Computed values

Mg-Zr-Cu compound Mg2ZrCu in P4/mmm, no. 123 by PBEsol -> volume of the unit cell (4 atoms) 73.11 Å³
AlB2-type vanadium diboride by PBEsol -> volume of the unit cell 22.98 Å³, number of atoms in the cell 3
C2SiTa in P63mc, no. 186 by PBEsol -> volume of the unit cell 97.44 Å³, number of formula units Z 2, volume per atom 12.18 Å³
tantalum tungsten sulfide TaWS4 in P1, no. 1 by optB88-vdW -> volume of the unit cell 112.8 Å³, number of formula units Z 1, volume per atom 18.80 Å³
ordered SrHgP0.5As0.5 in P-6m2, no. 187 by HSE06 -> volume of the unit cell (6 atoms) 160.1 Å³, volume per atom 26.69 Å³
Cl4Hf2SeTe3 in Cm, no. 8 by rev-vdW-DF2 -> volume of the unit cell (Z = 2) 546.4 Å³, volume per atom 27.32 Å³
CdHgNa4Se8Sn2 in P-42m, no. 111 by PET-OMAD-S (machine-learned potential) -> volume of the unit cell 392.4 Å³, number of formula units Z 1
InAuO in Cmme by PBE -> volume of the unit cell 258.5 Å³, number of formula units Z 4, volume per atom 21.54 Å³